{"compound": "Mg4TiN4", "space_group": "P-1", "system": "interstitial N, in the growth that favours it most", "method": "r2SCAN with HSE06 band edges", "remark": "further charges may be stable", "defect formation energy at the valence band maximum (q = -3) [eV]": 10.28}
{"compound": "Mg8Rh2Au", "space_group": "C2/m, #12", "method": "DFT-r2SCAN", "G-modulus [GPa]": 27.1, "Young's modulus [GPa]": 71.4, "Poisson ratio (ν)": 0.32, "crystallographic density Dx [g/cm^3]": 5.00, "K [GPa]": 63.6, "Ranganathan–Ostoja-Starzewski anisotropy index": 3.0}
{"compound": "Ba2Te3", "space_group": "P-1", "method": "HSE06 + spin-orbit coupling", "Seebeck coefficient α (undoped, direction of maximum σ, T = 900 K) [μV/K]": -724, "S (undoped, second-best conducting axis, 900 K) [μV/K]": 547, "intrinsic thermopower along the third most conductive direction at 900 K [μV/K]": 302}
{"compound": "Li8N2Se", "space_group": "I4_1md, #109", "system": "native selenium interstitial", "method": "r2SCAN with HSE06 band edges", "remark": "further charges may be stable", "unpaired-electron count n_unp at a net charge of 0": 0.00, "unpaired-electron count n_unp at a net charge of -1": 1, "unpaired-electron count n_unp at a net charge of -2": 0.00}
{"compound": "Cs3Tl2NpSe6", "space_group": "C2/m", "method": "r2SCAN+rVV10", "Fermi-level DOS including spin-orbit effects [per eV per atom]": 0.43}
{"compound": "Ba3Pt4As4", "space_group": "Immm", "system": "(114) surface", "method": "DFT-r2SCAN", "workfunction [eV]": 3.47}
{"compound": "Al2SeSBr2", "space_group": "Cm", "method": "r2SCAN+rVV10", "normalized first moment of the occupied Br 4p projected density of states about the VBM [eV]": -1.56}
{"compound": "CaLu2HfSe6", "space_group": "C2, #5", "method": "DFT-r2SCAN", "G-modulus [GPa]": 29, "Young's modulus [GPa]": 71}